Calculated properties

Task: estimate the phonons alone in PBEsol, with the spins held in order, at 300 K result for PdFe5 in No. 65.
Answer: mean free path of conduction electrons at 300 K limited by lattice vibrations alone 38.9 nm and resistivity due to electron-phonon scattering at 300 K 4.39 μΩ·cm